face-centered cubic strontium by PET-OMAD-S (machine-learned potential) -> cell volume V (4 atoms) 207.9 Å³
Mn2NbV3 (P4/mmm) by SevenNet-l3i5 (machine-learned potential) -> cell volume V 79.64 Å³, number of formula units Z 1
hexavanadium tridecaoxide (V6O13) (Cm) by r2SCAN meta-GGA -> cell volume V (38 atoms) 439.7 Å³
AgBiSe2 (P4/mmm) by DFT-LDA -> cell volume V 94.55 Å³, number of atoms in the cell 4